{"formula": "P63/mmc BN(0001) on Fm-3m Mg2Sn(111)", "xc": "r²SCAN+rVV10 with HSE06 band edges", "VBO (BN − Mg2Sn) [eV]": -3.95, "CBO (BN − Mg2Sn) [eV]": 1.53}
{"formula": "GeSe (001) [Pnma] with a SrWO4 (001) [I4_1/a] overlayer", "xc": "r²SCAN+rVV10 with HSE06 band edges", "VBO (SrWO4 − GeSe) [eV]": -3.25, "CBO (SrWO4 − GeSe) [eV]": 1.37}
{"formula": "MgS (100) [Fm-3m] with a SrBi2O4 (100) [C2/m] overlayer", "xc": "r²SCAN+rVV10 with HSE06 band edges", "VBO (SrBi2O4 − MgS) [eV]": -0.62, "CBO (SrBi2O4 − MgS) [eV]": -0.93}
{"formula": "F-43m SiGe(110) on I41/a SrZnF4(001)", "xc": "r²SCAN+rVV10 with HSE06 band edges", "VBO (SiGe − SrZnF4) [eV]": 5.89, "CBO (SiGe − SrZnF4) [eV]": -0.76}